First-principles data

DFT-r2SCAN gives SrAg<sub>2</sub>GeTe<sub>4</sub> in I222 a volume of the conventional unit cell (Z = 2) of 504.8 Å³.
PBE+U gives BaEuSnS4 in P21/c a unit cell volume (Z = 4) of 790.7 Å³.